DFT results

Compound; Space group; Functional; Result
La4SnAs2S; P2/m; r2SCAN+rVV10; mean energy of the filled sulfur 3p states measured from the Fermi level -3.73 eV
Ba2Sr3LaTe6; C2/m; r2SCAN+rVV10; "mean energy of the filled tellurium 5s states measured from the Fermi level -11.84 eV; Te 5p PDOS per atom integrated over occupied states 5.2; mean energy of the filled tellurium 5p states measured from the Fermi level -3.48 eV"
monoclinic ordered In2Se2.5S0.5; C2/m, no. 12; r2SCAN+rVV10; mean energy of the filled sulfur 3p states measured from the Fermi level -3.05 eV
orthorhombic TiInMnS3; Cmcm, no. 63; DFT (r2SCAN); "mean energy of the filled titanium 3d states measured from the Fermi level -2.97 eV; S 3p PDOS per atom integrated over occupied states 4.7; mean energy of the filled sulfur 3p states measured from the Fermi level -4.06 eV"
tetragonal RhGaCoS4; P4_122, no. 91; DFT (r2SCAN); "mean energy of the filled rhodium 4d states measured from the Fermi level -3.45 eV; S 3p PDOS per atom integrated over occupied states 4.5; mean energy of the filled sulfur 3p states measured from the Fermi level -4.59 eV"
monoclinic La6GeP2Se3; C2/m, no. 12; r2SCAN+rVV10; "mean energy of the filled germanium 4p states measured from the Fermi level -1.28 eV; P 3p PDOS per atom integrated over occupied states 3.8; mean energy of the filled phosphorus 3p states measured from the Fermi level -2.54 eV; Se 4p PDOS per atom integrated over occupied states 4.5; mean energy of the filled selenium 4p states measured from the Fermi level -4.02 eV"
rhombohedral Bi4SeS2; R-3m, no. 166; r2SCAN+rVV10; mean energy of the filled sulfur 3p states measured from the Fermi level -3.70 eV
monoclinic Sn2Ag5Se7; C2, no. 5; r2SCAN+rVV10; mean energy of the filled selenium 4p states measured from the Fermi level -2.85 eV
triclinic PuCuKCl6; P-1, no. 2; r2SCAN+U+rVV10; "mean energy of the filled plutonium 5f states measured from the Fermi level -1.82 eV; Cl 3p PDOS per atom integrated over occupied states 5.4; mean energy of the filled chlorine 3p states measured from the Fermi level -3.22 eV"
monoclinic AlBa2Te4; P2_1/m, no. 11; r2SCAN+rVV10; mean energy of the filled tellurium 5p states measured from the Fermi level -2.24 eV
Ba2Sn2As2P; C2/m; r2SCAN+rVV10; "mean energy of the filled arsenic 4s states measured from the Fermi level -10.13 eV; As 4p PDOS per atom integrated over occupied states 4.2; mean energy of the filled arsenic 4p states measured from the Fermi level -1.96 eV; P 3p PDOS per atom integrated over occupied states 4.4; mean energy of the filled phosphorus 3p states measured from the Fermi level -1.95 eV"
Sc4AsP3; Cmmm; DFT (r2SCAN); mean energy of the filled phosphorus 3p states measured from the Fermi level -2.62 eV